Crystal & Space group & Method & Result \\
\hline
Hg3STe2 & P3m1 & PBEsol & unit cell volume (Z = 2) 378.2 Å³; volume per atom 31.52 Å³ \\
Ta$_{3}$Fe$_{2}$Cu intermetallic & P4/mmm & MACE-MPA-0 (machine-learned potential) & unit cell volume (6 atoms) 87.31 Å³ \\
ordered Cd$_{0.8}$Hg$_{0.2}$S$_{0.2}$Te$_{0.8}$ & R3m & r²SCAN & unit cell volume (hexagonal axes, 30 atoms) 996.2 Å³ \\
lead bismuth hafnium oxide (PbBi$_{2}$HfO$_{6}$) & R3 & AM05 & unit cell volume (hexagonal axes) 470.7 Å³; number of formula units Z 3; volume per atom 15.69 Å³ \\
AuBi$_{3}$ intermetallic & P4/mmm & PBE & unit cell volume 126.8 Å³; number of atoms in the cell 4; volume per atom 31.70 Å³ \\
niobium diarsenide & C2/m & PBEsol & unit cell volume 212.6 Å³; number of formula units Z 4 \\
Bi4SeS3Cl4 & Pm & rev-vdW-DF2 & unit cell volume 316.5 Å³; number of formula units Z 1 \\
NaBi3V2O10 & P1 & r²SCAN & unit cell volume (Z = 1) 240.5 Å³ \\
VW intermetallic & Fd$\bar{3}$m & HSE06 & unit cell volume 231.1 Å³; number of formula units Z 8 \\
sodium samarium selenide (NaSmSe$_{2}$) & R$\bar{3}$m & PBEsol & unit cell volume (hexagonal axes, 12 atoms) 312.6 Å³ \\
iron gallium oxide (FeGa$_{3}$O$_{6}$) & Pm & r²SCAN & unit cell volume 111.5 Å³; number of atoms in the cell 10 \\
CoRu$_{7}$ intermetallic & P$\bar{6}$m2 & r²SCAN & unit cell volume 105.4 Å³; number of formula units Z 1 \\
cadmium mercury zinc telluride (CdHg$_{2}$ZnTe$_{4}$) & I$\bar{4}$ & r²SCAN & unit cell volume 537.0 Å³; number of formula units Z 2 \\
indium gallium thallium antimonide (InGa$_{5}$TlSb$_{7}$) & R3m & r²SCAN & unit cell volume (hexagonal axes) 1299 Å³; number of formula units Z 3; volume per atom 30.93 Å³ \\
strontium aluminum carbide (SrAl$_{2}$C$_{2}$) & P$\bar{3}$m1 & r²SCAN & unit cell volume 70.60 Å³; number of atoms in the cell 5 \\
T′-La2CuO4 & I4/mmm & MS1 & unit cell volume 201.7 Å³; number of atoms in the cell 14 \\
MnIr5 & Cmmm & PBEsol & unit cell volume (Z = 2) 163.6 Å³; volume per atom 13.63 Å³ \\
HfSn$_{4}$SSe$_{9}$ & Cm & r²SCAN+D3(BJ) & unit cell volume 778.2 Å³; number of formula units Z 2; volume per atom 25.94 Å³ \\
lead hafnate & Pnma & r²SCAN+rVV10 & unit cell volume 287.2 Å³; number of formula units Z 4 \\
barium lead titanium selenide (BaPbTiSe$_{4}$) & P2$_{1}$/m & SevenNet-0 (machine-learned potential) & unit cell volume 430.4 Å³; number of formula units Z 2; volume per atom 30.74 Å³ \\
CsLaGe$_{2}$O$_{6}$ & P4/mmm & PET-OMAD-S (machine-learned potential) & unit cell volume (10 atoms) 119.7 Å³ \\
potassium gallium fluoride (K$_{2}$GaF$_{5}$) & I4mm & r²SCAN+rVV10 & unit cell volume (16 atoms) 265.3 Å³ \\
barium vanadium phosphide (Ba$_{15}$VP$_{48}$) & P1 & r²SCAN+rVV10 & unit cell volume (Z = 1) 1581 Å³; volume per atom 24.71 Å³ \\
Hf$_{8}$Pt intermetallic & I4/mmm & r²SCAN & unit cell volume 375.0 Å³; number of atoms in the cell 18 \\